Calculated properties

PBE gives CsHgSb (No. 194) a conventional cell volume (6 atoms) of 254.4 Å³. r2SCAN+rVV10 predicts that Lu$_5$Ga$_3$ (No. 193) has a unit cell volume (16 atoms) of 375.7 Å³. r2SCAN+SOC predicts that IrRh2Zn (I-4m2) has a volume of the unit cell (Z = 2) of 109.9 Å³ and a volume per atom of 13.73 Å³. HSE03 gives Nb$_3$In (No. 194) a unit cell volume (8 atoms) of 150.8 Å³. r2SCAN+D3(BJ) predicts that CdI$_2$ (No. 166) has a unit cell volume (hexagonal axes) of 650.5 Å³, a number of atoms in the cell of 18 and a volume per atom of 36.14 Å³. r2SCAN+U gives CrGe$_2$O$_6$ (No. 136) a cell volume V (Z = 2) of 168.5 Å³. r2SCAN+rVV10 predicts that NbZrGe$_2$O$_8$ (No. 119) has a unit cell volume of 281.6 Å³ and a number of atoms in the cell of 24. r2SCAN predicts that In$_8$GaBi$_2$ (No. 71) has a unit cell volume (Z = 2) of 608.5 Å³.